Simulation summary

Q: What does BLYP give for Cd2TiSnO6 [R3]?
A: The volume of the unit cell (hexagonal axes, 30 atoms) is 402.3 Å³.

Task: estimate the r2SCAN meta-GGA result for Sc2NF3 [R-3m].
Answer: volume of the unit cell (hexagonal axes) 206.1 Å³ and number of atoms in the cell 18

Task: estimate the r2SCAN meta-GGA result for LiCeZrS4 [Imma].
Answer: volume of the unit cell (28 atoms) 696.6 Å³

Q: What does r2SCAN+U give for CaFeV(P2O7)2 [P1]?
A: The volume of the unit cell (21 atoms) is 265.7 Å³ and the volume per atom is 12.65 Å³.

Q: What does r2SCAN+SOC give for SrAu2MgSn [I-4m2]?
A: The volume of the unit cell is 239.5 Å³, the number of formula units Z is 2 and the volume per atom is 23.95 Å³.

Task: estimate the r2SCAN meta-GGA result for Nb5In [Cmmm].
Answer: volume of the unit cell 221.8 Å³ and number of atoms in the cell 12

Task: estimate the vdW-DF-cx result for BaHgI [R-3m].
Answer: volume of the unit cell (hexagonal axes, 18 atoms) 687.4 Å³

Q: What does r2SCAN meta-GGA give for Hf4Co7Sn4 [P-43m]?
A: The volume of the unit cell (15 atoms) is 236.8 Å³.

Task: estimate the rev-vdW-DF2 result for TaPbSe2 [P-6m2].
Answer: volume of the unit cell 99.96 Å³, number of atoms in the cell 4 and volume per atom 24.99 Å³

Q: What does AM05 give for C40 VSi2?
A: The volume of the unit cell is 111.3 Å³, the number of atoms in the cell is 9 and the volume per atom is 12.37 Å³.

Q: What does MACE-MPA-0 (machine-learned potential) give for Ta6GaGe [Pm-3]?
A: The volume of the unit cell (Z = 1) is 133.3 Å³.

Task: estimate the r2SCAN meta-GGA result for LaCd5 [P6/mmm].
Answer: volume of the unit cell (Z = 1) 145.2 Å³ and volume per atom 24.20 Å³